DFT results

We ran r²SCAN with HSE06 band edges on a La atom occupying a Si lattice site (La<sub>Si</sub>) in 4H-silicon carbide (at (0, 0, 0) on Wyckoff site 2a, growth optimized to form this defect) and found that its formation energy with Fermi level at valence band top (charge +3) is 5.33 eV, its formation energy with Fermi level at valence band top (charge +2) is 5.17 eV, its formation energy with Fermi level at valence band top (charge +1) is 5.51 eV, its formation energy with Fermi level at valence band top (charge 0) is 6.27 eV and its formation energy with Fermi level at valence band top (charge -1) is 7.58 eV.
When a Be atom occupying a B lattice site (Be<sub>B</sub>) in B3 O9 Rb1 Zn4 in P2/c, #13 (Wyckoff position 2f (0.5, 0.65, 0.25), growth conditions most favorable for the defect) is calculated with r²SCAN with HSE06 band edges (remark: further charges may be stable), the formation energy with Fermi level at valence band top (charge +1) is 2.79 eV, the formation energy with Fermi level at valence band top (charge 0) is 2.35 eV and the formation energy with Fermi level at valence band top (charge -1) is 3.53 eV.
We ran r²SCAN with HSE06 band edges on a N atom occupying an O lattice site (N<sub>O</sub>) in Al1 Ca1 F1 O4 Si1 in C2/c, #15 (Wyckoff position 8f (0.1, 0.21, 0.61), at the chemical potential limit most favorable to the defect) and found that its formation energy with Fermi level at valence band top (charge +2) is -0.03 eV, its formation energy with Fermi level at valence band top (charge +1) is 1.31 eV, its formation energy with Fermi level at valence band top (charge 0) is 2.73 eV and its formation energy with Fermi level at valence band top (charge -1) is 5.66 eV.
When a missing O atom (V<sub>O</sub>) in Ba4 Ga2 O7 in P2<sub>1</sub>/c, #14 (crystallographic site 4e at (0.01, 0.66, 0.18), synthesis conditions most favoring the defect) is calculated with r²SCAN with HSE06 band edges (remark: further charges may be stable), the formation energy with Fermi level at valence band top (charge +2) is -5.29 eV, the formation energy with Fermi level at valence band top (charge +1) is -1.86 eV and the formation energy with Fermi level at valence band top (charge 0) is 0.93 eV.
We ran r²SCAN with HSE06 band edges on a N atom occupying an O lattice site (N<sub>O</sub>) in Au2 Ca1 O4 in I4<sub>1</sub>/a, #88 (equilibrated with the crystal's decomposition phases) and found that its formation energy with Fermi level at valence band top (charge +1) is 3.21 eV, its formation energy with Fermi level at valence band top (charge 0) is 3.71 eV and its formation energy with Fermi level at valence band top (charge -1) is 6.27 eV.
We ran r²SCAN with HSE06 band edges on the Li interstitial (Li<sub>i</sub>) in rutile hafnium oxide in P4<sub>2</sub>/mnm, #136 (optimal growth conditions for forming the defect) (remark: further charges may be stable) and found that its formation energy with Fermi level at valence band top (charge +1) is -3.74 eV and its formation energy with Fermi level at valence band top (charge 0) is 1.56 eV.
When Cu on Hg's site in CuHg2AlS4 in I-4 (site 2b at 0 0 0.5, in the growth that favours it most) is calculated with r²SCAN with HSE06 band edges (remark: further charges may be stable), the formation energy with Fermi level at valence band top (charge 0) is 0.48 eV and the formation energy with Fermi level at valence band top (charge -1) is 0.98 eV.
When a missing Se atom (V<sub>Se</sub>) in thorium oxyselenide (ThOSe) in P4/nmm, #129 (optimal growth conditions for forming the defect) is calculated with r²SCAN with HSE06 band edges (remark: further charges may be stable), the formation energy with Fermi level at valence band top (charge +2) is -2.60 eV and the formation energy with Fermi level at valence band top (charge +1) is -1.08 eV.
When O vacancy in scheelite-type BaMoO4 in I41/a (in the growth that favours it most) is calculated with r²SCAN with HSE06 band edges (remark: further charges may be stable), the formation energy with Fermi level at valence band top (charge +2) is -5.25 eV, the formation energy with Fermi level at valence band top (charge +1) is -1.64 eV, the formation energy with Fermi level at valence band top (charge 0) is 1.90 eV and the formation energy with Fermi level at valence band top (charge -1) is 7.24 eV.
When N on O's site in NaY(PO4)F in C2/m (site 8j at 0.19 0.32 0.65, in the growth that favours it most) is calculated with r²SCAN with HSE06 band edges, the formation energy with Fermi level at valence band top (charge 0) is 2.17 eV and the formation energy with Fermi level at valence band top (charge -1) is 5.10 eV.
We ran r²SCAN+rVV10 with HSE06 band edges on a S atom occupying a Se lattice site (S<sub>Se</sub>) in Nb2 Se9 in P-1, #2 (2i, frac. coords. 0.08 0.84 0.17, growth conditions minimizing the defect's E<sub>form</sub>) (remark: further charges may be stable) and found that its formation energy with Fermi level at valence band top (charge 0) is 0.12 eV.
When a missing Se atom (V<sub>Se</sub>) in chalcopyrite silver gallium selenide (optimal growth conditions for forming the defect) is calculated with r²SCAN+rVV10 with HSE06 band edges, the formation energy with Fermi level at valence band top (charge +2) is 1.23 eV, the formation energy with Fermi level at valence band top (charge 0) is 1.77 eV, the formation energy with Fermi level at valence band top (charge -1) is 2.85 eV and the formation energy with Fermi level at valence band top (charge -2) is 4.31 eV.
When S on F's site in hexagonal RbMgF3 in P63/mmc (site 12k at 0.17 0.33 0.58, in the growth that favours it most) is calculated with r²SCAN with HSE06 band edges (remark: further charges may be stable), the formation energy with Fermi level at valence band top (charge 0) is 2.98 eV and the formation energy with Fermi level at valence band top (charge -1) is 8.22 eV.
When a C atom occupying an As lattice site (C<sub>As</sub>) in As4 Be1 Sn2 Zn1 in I-4, #82 (optimal growth conditions for forming the defect) is calculated with r²SCAN with HSE06 band edges, the formation energy with Fermi level at valence band top (charge 0) is 2.93 eV and the formation energy with Fermi level at valence band top (charge -1) is 2.96 eV.
We ran r²SCAN with HSE06 band edges on a Sc atom occupying a Mg lattice site (Sc<sub>Mg</sub>) in cubic magnesium phosphide (optimal growth conditions for forming the defect) (remark: further charges may be stable) and found that its formation energy with Fermi level at valence band top (charge +1) is -0.95 eV, its formation energy with Fermi level at valence band top (charge 0) is 1.10 eV and its formation energy with Fermi level at valence band top (charge -1) is 3.95 eV.
When Cl on O's site in MgZnO2 in R-3m (in the growth that favours it most) is calculated with r²SCAN with HSE06 band edges, the formation energy with Fermi level at valence band top (charge +1) is -0.35 eV and the formation energy with Fermi level at valence band top (charge 0) is 4.10 eV.